{"compound": "V4O7F5", "space_group": "P1", "system": "at 300 K", "method": "r²SCAN+U", "a-axis lattice thermal conductivity of a single 100 nm grain [W/m·K]": 3.0, "intragrain lattice thermal conductivity along b for a grain size of 100 nm [W/m·K]": 3.4, "κL ∥ c (within one 100 nm grain) [W/m·K]": 2.5}
{"compound": "Y2RuSi", "space_group": "P4/mmm", "method": "HSE06", "ΔHf [eV per atom]": -0.54}